First-principles data

Mo5Cr (Cmmm) by r2SCAN -> magnetic moment 0.00 μB per formula unit
Ti2FeN (#129) by r2SCAN (remark: the magnetic order is undecided) -> total magnetic moment per formula unit 0.18 μB
Fe2Co2Al (I4/mmm) by r2SCAN -> net magnetic moment per f.u. 8.13 μB
rutile MoO2 by HSE06 (remark: doubtful: the cells may differ in a second way, such as a distortion that only some of them made, so their differences needn't come from the stated change) -> net magnetic moment 2.00 μB per formula unit
ZrTi3Rh4 (#65) by r2SCAN -> magnetic moment 0.00 μB/formula unit
PbGe6O14 (#12) by r²SCAN+rVV10 -> total spin moment 0.00 μB per formula unit
YbInGa (#186) by BEEF-vdW -> total spin moment 0.00 μB per formula unit
RbMn2O3(OH) (#2) by r²SCAN+U+rVV10 -> total spin moment per formula unit 0.00 μB
Hf35TlSn3GeC28Sb10 (P3) by r2SCAN -> total magnetic moment 0.00 μB/formula unit
LaSnRuTiO6 (#216) by r2SCAN (remark: another spin order may be lower) -> magnetic moment per formula unit 1.0 μB
BaCu2O2 (#141) by r2SCAN -> magnetic moment 0.00 μB/formula unit
Tc3Si (#123) by r2SCAN -> total spin moment 0.00 μB/formula unit
KVO2(SeO3) (P21) by r2SCAN -> total magnetic moment per formula unit 0.00 μB
RbCaBr3 (#62) by PBE -> net magnetic moment 0.00 μB per formula unit
Sc2RuFeO6 (#146) by r2SCAN (remark: doubtful: the cells may be in different spin or electronic states, so their differences needn't come from the stated change; another spin order may be lower) -> total magnetic moment 4.0 μB per formula unit
cubic spinel CdCr2O4 by PBE (remark: in its own antiferromagnetic order) -> total spin moment 0.00 μB per formula unit